Calculated properties

We ran r2SCAN on intermetallic InPb (I4_1md, No. 109) and found that its density ρ is 8.93 g/cm3, its cohesive energy Ec is 2.58 eV/atom and its density of states at the Fermi energy is 0.37 per eV per atom.
When intermetallic TaIrGa (P-62m, No. 189) is calculated with r2SCAN, the enthalpy of formation is -0.61 eV/atom.
When Rb2BaAcF8 (rubidium barium actinium fluoride) (I-4m2, No. 119) is calculated with r2SCAN, the net spin moment is 0.08 μ_B/atom.
When Sc4SiPTe2 (P2/m, No. 10) is calculated with r2SCAN, the Sc–P nearest-neighbor distance is 2.67 Å, the Sc–Si nearest-neighbor distance is 2.68 Å and the Sc–Te nearest-neighbor distance is 2.97 Å.
We ran r2SCAN+rVV10 on SnMo2O8 (tin molybdenum oxide) (P-31c, No. 163) and found that its net spin moment is 0.00 μ_B/atom.
We ran HSE06 on NiCoO3 (P-1) and found that its largest sphere-integrated Ni moment magnitude is 1.65 μB and its largest sphere-integrated Co moment magnitude is 0.92 μB.
We ran r2SCAN on alpha-Na2MoO4 and found that its F_vib including zero-point energy at 50 K is 64 meV per atom, its F_vib including zero-point energy at 100 K is 63 meV per atom, its F_vib including zero-point energy at 200 K is 52 meV per atom, its F_vib including zero-point energy at 298 K is 33 meV per atom, its F_vib including zero-point energy at 600 K is -61 meV per atom and its F_vib including zero-point energy at 1000 K is -241 meV per atom.
When the (31-2) surface plane of Zr4N5 (zirconium nitride) (C2/m, No. 12) (N termination above Zr4N3) is calculated with r2SCAN, the workfunction is 2.51 eV.
When TiO (P-62m) (-1.5% biaxial strain in the (0001) plane) is calculated with GFN1-xTB (tight binding), the E_strain is 5.051 meV per atom and the ⟨σ∥⟩ (tension positive) is -6.165 GPa.
We ran r2SCAN with HSE06's shift on amorphous Hf87Al13 oxide (remark: a learned potential made the glass) and found that its theoretical optical band gap (Tauc) is 5.549 eV and its n at 633 nm is 2.044.
We ran r2SCAN+U+rVV10 on NiPd2O5 (nickel palladium oxide) (P-1, No. 2) and found that its density ρ is 6.80 g/cm3 and its energy above the lowest-energy combination of other phases is 23 meV per atom.
We ran r2SCAN+U on NiNb2O6 (Pbcn) and found that its max. phonon frequency is 882 1/cm, its ⟨ωph⟩ is 380 1/cm, its equivalent Debye temperature for the first phonon frequency moment is 729 K, its maximum phonon gap is 0 1/cm, its vibrational energy at 0 K is 70.6 meV per atom and its isochoric specific heat capacity (298 K) is 0.493 J g⁻¹ K⁻¹.
We ran HSE06 on Sc2AlGaN4 (scandium aluminum gallium nitride) (Pm, No. 6) (3/3 superlattice) and found that its median of the energy distribution of optical transitions is 7.461 eV.
When In14AlSb3As12 (P1, No. 1) is calculated with HSE06, the theoretical band-gap energy (incl. SOC) is 0.30 eV, the density ρ is 5.49 g/cm3 and the energy above the lowest-energy combination of other phases is 15 meV per atom.
When intermetallic MnRu2PdCo2 (P4mm, No. 99) is calculated with HSEsol (remark: not the ground state), the theoretical E_gap is 0.00 eV.
We ran r2SCAN on the (10-11) surface plane of intermetallic Ag7In6 (R-3m, No. 166) (4.8 Å thin film) and found that its avg. NN distance rNN is 2.858 Å, its distance between the top and bottom atomic planes of the slab is 4.485 Å and its shortest interatomic distance is 2.841 Å.
When intermetallic BaAuIn3 (I4mm, No. 107) is calculated with PET-OMat-S (machine-learned potential), the lowest ω_opt(Γ) (< 0 if imaginary) is 30.88 1/cm.
We ran r2SCAN with HSE06 band edges on La replacing Sr in Sr4RhTaO8 (strontium rhodium tantalum oxide) (Cmmm, No. 65) (4i site at (0, 0.35, 0)) and found that its zero-phonon line (ZPL) for hole capture at q = 0 is 2.97 eV, its dFC (hole capture, initial charge state 0) is 1.24 eV, its mean phonon energy Eph for capture of a hole by the 0 charge state is 56 meV, its Huang–Rhys factor (lower bound) for hole capture in the 0 charge state is 22.4, its classical barrier for nonradiative hole capture in charge state 0 is 0.60 eV and its photoluminescence peak energy for radiative recombination of a valence-band hole with the defect in charge state 0 is 1.72 eV.
We ran r2SCAN+rVV10 with HSE06 band edges on a film of cubic Si(100) on hexagonal MoS2(0001) and found that its barrier height for holes going from the film to the substrate is 0.261 eV and its barrier height for electrons going from the substrate to the film is -0.0697 eV.
When amorphous W61Si39 alloy is calculated with r2SCAN (remark: a learned potential made the glass), the density ρ is 13.719 g/cm3, the mean coordination number (MCN) is 12.143, the average bond length is 2.770 Å and the energy of formation ΔEf is 0.122 eV/atom.
When the tetragonal TiAl(110)/cubic Y3Al5O12(100) interface is calculated with r2SCAN+rVV10, the shortest interfacial contact distance is 1.85 Å and the interfacial dipole shift is 1.46 eV.
When YPt5Ge (yttrium platinum germanide) (P4/mmm, No. 123) is calculated with r2SCAN, the mean imaginary part of the interband dielectric function from 800 to 2500 nm is 18.
We ran PBEsol on intermetallic Ti2Mo2Ru (I4/mmm, No. 139) and found that its lowest ω_opt(Γ) (< 0 if imaginary) is 126.6 1/cm.
We ran r2SCAN+rVV10 on BaAs2P (C2/m, No. 12) (for T = 300 K) and found that its 50% quantile of the κL-weighted phonon frequency distribution is 41 1/cm and its 90% quantile of the κL-weighted phonon frequency distribution is 92 1/cm.